First-principles data

When monoclinic Na2Y2B2TeO10 (P21/c) is calculated with DFT-r2SCAN, the magnetic moment per formula unit is 0.00 μB.
When hexagonal Rb2Zr3Pd9P7 (P-6) is calculated with r2SCAN+rVV10, the magnetic moment per formula unit is 0.00 μB.
We ran DFT-PBE on orthorhombic Ca3Cu (Pnma) and found that its magnetic moment per formula unit is 0.00 μB.
We ran DFT-r2SCAN on monoclinic Mn4WN5 (P21) and found that its magnetic moment per formula unit is 1.0 μB.
We ran r2SCANh on triclinic RaTi6O13 (P-1) and found that its magnetic moment per formula unit is 0.00 μB.
We ran PBE+U on K5Fe2MnO6 (I-42d) (remark: another spin order may be lower) and found that its magnetic moment per formula unit is 12.00 μB.
We ran r2SCAN+rVV10 on Ba2GeTe2Se2 (P21/m) and found that its magnetic moment per formula unit is 0.00 μB.
When tetragonal Mo2NiB (I-4) is calculated with DFT-PBE, the magnetic moment per formula unit is 0.00 μB.
When rhombohedral ThHBr (R-3m) is calculated with r2SCAN+rVV10, the magnetic moment per formula unit is 0.00 μB.
We ran DFT-PBE on tetragonal YOsSi (P4/nmm) and found that its magnetic moment per formula unit is 0.00 μB.
We ran r2SCAN+rVV10 on orthorhombic K2CaTe2 (Ibam) and found that its magnetic moment per formula unit is 0.00 μB.
We ran r2SCAN+U on Li2CrO4 (I-42d) and found that its magnetic moment per formula unit is 0.00 μB.
We ran DFT-PBEsol on LiAu3Al4Ge (Imm2) and found that its magnetic moment per formula unit is 0.00 μB.
When tetragonal LiMg2InTe4 (I-4) is calculated with r2SCAN+rVV10, the magnetic moment per formula unit is 0.00 μB.
We ran DFT-r2SCAN on orthorhombic Fe7C3 (Pnma) and found that its magnetic moment per formula unit is 14.97 μB.
We ran DFT-r2SCAN on tetragonal MgS2 (I4/mcm) and found that its magnetic moment per formula unit is 0.00 μB.
We ran DFT-r2SCAN on monoclinic Ba2Ag2F7 (C2/m) and found that its magnetic moment per formula unit is 1.00 μB.
We ran B3LYP on cubic CrSi28C3 (I-43m) and found that its magnetic moment per formula unit is 0.00 μB.
We ran DFT-r2SCAN on WMnIr6 (P4/mmm) and found that its magnetic moment per formula unit is 3.56 μB.
We ran DFT-HSE06 on monoclinic Mn2V2Se3S3 (Pm) (remark: another spin order may be lower) and found that its magnetic moment per formula unit is 12.0 μB.
We ran DFT-r2SCAN on monoclinic Zr2CuSi2 (C2/m) and found that its magnetic moment per formula unit is 0.00 μB.
We ran r2SCAN+rVV10 on triclinic GdFe(NH2)6 (P-1) (remark: the magnetic order is undecided) and found that its magnetic moment per formula unit is 1.0 μB.
We ran DFT-r2SCAN on tetragonal Sr2RhO4 (I4/mmm) (remark: the magnetic order is undecided) and found that its magnetic moment per formula unit is 1.08 μB.
When orthorhombic ScCoSn (Pnma) is calculated with DFT-PBE, the magnetic moment per formula unit is 0.00 μB.
We ran DFT-r2SCAN on rhombohedral MgZr2Nb2Al5 (R-3m) and found that its magnetic moment per formula unit is 0.00 μB.
When monoclinic In4O5(NO3)2 (C2) is calculated with r2SCAN+rVV10, the magnetic moment per formula unit is 0.00 μB.
We ran TM on tetragonal FeCoNi3 (I4mm) (remark: another spin order may be lower) and found that its magnetic moment per formula unit is 6.31 μB.
We ran DFT-r2SCAN on CuFeF4 (C2/m) and found that its magnetic moment per formula unit is 0.00 μB.
We ran r2SCAN+rVV10 on triclinic CsYSn4S10 (P-1) and found that its magnetic moment per formula unit is 0.00 μB.
We ran DFT (LDA) on MnPtS4 (P2/m) (remark: another spin order may be lower) and found that its magnetic moment per formula unit is 2.43 μB.
When orthorhombic SrHgTi2O6 (Pmc21) is calculated with DFT-r2SCAN, the magnetic moment per formula unit is 0.00 μB.
We ran DFT-r2SCAN on MnIr3PtGa3 (I41/amd) (remark: the magnetic order is undecided) and found that its magnetic moment per formula unit is 0.00 μB.